Calculated properties

formula, space group, case, method, remark, result
cubic ZnS(110) with a trigonal GeO2(10-10) overlayer, -, -, r2SCAN+rVV10, -, d_min (film–substrate) 1.88 Å
tetragonal PrCoSi, P4/nmm, -, r2SCAN meta-GGA, "With all its spins parallel, the crystal lies 9.2 meV per spin above this order in r2SCAN, which is far less than in the model. So its spins don't follow the model, and none of these values can be relied on", mean Co spin magnetic moment including the spin polarization it induces 0.50 μ_B
Nb2Ru3Ir3, Pmmm, -, r2SCAN meta-GGA, -, second-order elastic constant C44 234 GPa; second-order elastic constant C55 236 GPa; second-order elastic constant C66 231 GPa
monoclinic Ba2Ag, C2/m, -, r2SCAN meta-GGA, -, shear modulus G 7.5 GPa; Young's modulus E 19.0 GPa; Poisson ratio 0.26; mass per unit volume 4.57 g/cm3; bulk modulus 13.0 GPa; universal anisotropy 0.37
Pb4Hg2Se4TeS, Cm, -, DFT (PBEsol), -, lowest zone-center optical phonon frequency (negative if imaginary) 12.42 1/cm
cubic Y3Mg, Pm-3m, -, HSE06 hybrid DFT, doubtful: it includes the strain energy of another functional's geometry, formation energy per atom 0.04 eV/atom
tetragonal Mg3P2, P42/nmc, -, r2SCAN meta-GGA, -, frequency of the highest phonon mode 418 1/cm; highest zone-centre LO frequency 418 1/cm; mean phonon frequency 244 1/cm; Debye temperature ΘD based on the mean phonon frequency ⟨ω⟩ 469 K; widest gap in the phonon density of states 0 1/cm; phonon zero-point energy EZP 45.5 meV per atom
Hf3Al, P63/mmc, -, r2SCAN meta-GGA, -, second-order elastic constant C11 179 GPa; second-order elastic constant C12 87.3 GPa; second-order elastic constant C13 64.7 GPa; second-order elastic constant C33 226 GPa; second-order elastic constant C44 72.8 GPa
Ba2AgAu3Zn4, P-4m2, -, r2SCAN meta-GGA, -, formation energy per atom -0.47 eV/atom
tetragonal LaSbS, P4/nmm, "(001) surface plane, S termination above La", r2SCAN+rVV10, -, "S surface-atom displacement along the outward normal, referenced to the slab center 0.04 Å"
trigonal BaBiRuO6, P312, -, r2SCAN meta-GGA, -, energy above the convex hull 12 meV per atom; energy of cohesion 4.64 eV/atom; mass per unit volume 6.16 g/cm3; ΔHf (incl. SOC) -1.519 eV/atom
trigonal Zr8Ga4CN3, P-3m1, -, r2SCAN meta-GGA, -, electron occupation of the 4d subshell per zirconium atom 2.8; EF-referenced center of mass of the occupied Zr 4d partial DOS -2.75 eV; electron occupation of the 4s subshell per gallium atom 1.2; EF-referenced center of mass of the occupied Ga 4s partial DOS -6.08 eV; electron occupation of the 4p subshell per gallium atom 2.2; EF-referenced center of mass of the occupied Ga 4p partial DOS -2.27 eV
cubic PtHg4, Im-3m, p-type transport, r2SCAN + SOC, "The undoped crystal's own electrons and holes change the coefficient by 10 μV/K or more up to 10²¹ per cm³ at 300 K, up to 10²¹ at 600 K and up to 10²¹ at 900 K, and the second set's often at heavier doping and lower temperature too. Those values hang on the overlap, and on giving electrons and holes the same relaxation time. HSE06 gives these bands no gap", max. power factor/τ (T = 300 K) 5.4 ×10¹⁰ W/(m K² s); max. power factor/τ (T = 600 K) 17 ×10¹⁰ W/(m K² s); max. power factor/τ (T = 900 K) 26 ×10¹⁰ W/(m K² s)
cubic Sr2RuH6, Fm-3m, -, QSGW, -, computed electronic band gap 4.58 eV
amorphous Hf56Ta44 oxide, -, -, r2SCAN+rVV10, a learned potential made the glass, Cahill-Watson-Pohl minimum thermal conductivity at T = 300 K 0.79 W/mK; Cahill-Pohl minimum thermal conductivity at high temperature 0.86 W/mK; longitudinal elastic wave speed 4.13 km/s; transverse elastic wave velocity 2.24 km/s
K4Li4TeSe3, Pm, -, r2SCAN meta-GGA, -, mass per unit volume 2.987 g/cm3; mean nearest-neighbor separation 2.869 Å; cell parameter a 7.990 Å; b 4.626 Å; c 8.254 Å; β angle of the conventional unit cell 90.98 deg